| Crystal | Space group | Functional | Result |
|---|---|---|---|
| monoclinic InSbTe2 | C2/m | r²SCAN | CBM effective mass 0.11 mₑ |
| orthorhombic BaIn4Ga2 | Cmmm | r²SCAN | mean Bader atomic volume of barium 29.2 Å3; mean Bader atomic volume of indium 26.7 Å3; mean Bader atomic volume of gallium 24.8 Å3 |